Simulation summary

According to DFT-r2SCAN, orthorhombic O₁₃Pb₄Sb₂Sn₂ (Imm2, orthorhombic) has an electron effective mass me* along the a direction of 0.29 m_0, an electron m* (∥ c) of 0.31 m_0 and an electron m* (∥ b) of 0.33 m_0. According to r²SCAN+rVV10, orthorhombic LiNpSe₄U (Imma, orthorhombic) has a Drude plasma energy ħΩ_p of 0.65 eV, a root-mean-square Fermi velocity of 1.64 ×10⁵ m/s, a resistivity–mean free path product (ρλ) of 223 ×10⁻¹⁶ Ω m², a smallest principal plasma frequency of 0.61 eV, a maximum Drude plasma frequency of 0.68 eV and a ρλ product along the best axis of 183 ×10⁻¹⁶ Ω m². At the r²SCAN, against HSE06's band edges level, the Hᵢ defect in orthorhombic Al₃InSb₄ (Pmn2₁, orthorhombic) shows a position of the defect's donor level below E_CBM of 0.89 eV, an acceptor level position above Ev of 0.49 eV, a depth of the defect's deepest level from the nearer band edge of 0.49 eV and a defect formation energy of interstitial hydrogen in the +1 charge state for EF at the top of the valence band of 1.44 eV. According to DFT-r2SCAN, rhombohedral Sc₂SeTe (R3m, rhombohedral) (remark: metallic, and in good metals electrons carry most of the heat) has an electron thermal conductivity ke at 300 K (WF law) of 9.0 W/(m·K), a K/μ of 1.67, a longitudinal acoustic velocity of 5.09 km s⁻¹, a vt of 2.93 km s⁻¹, an average sound velocity of 3.26 km s⁻¹, a Debye temp. of 343 K and a minimum lattice contribution to the thermal conductivity of 0.76 W/(m·K). According to vdW-DF-cx, monoclinic Pt₃S₄ (C2/m, monoclinic) has a formation energy per atom of -0.4 eV per atom. According to r²SCAN+U, MgV2O2F6 (P1) (at 300 K) has an intragrain lattice thermal conductivity along a for a grain size of 100 nm of 3.1 W/(m·K), a κL ∥ b (within one 100 nm grain) of 3.2 W/(m·K) and an intragrain lattice thermal conductivity along c for a grain size of 100 nm of 1.9 W/(m·K). At the DFT-r2SCAN level, orthorhombic CaO₂ (Cmcm, orthorhombic) (under biaxial strain of +1.5% in the (001) plane) shows a lowest q = 0 optical phonon frequency ν_opt (minus sign if imaginary) of 29.72 1/cm. At the DFT-r2SCAN level, orthorhombic F₂IO₂Rb (Pca2₁, orthorhombic) shows an energy separation ΔE to the next valence band of 0.00 eV.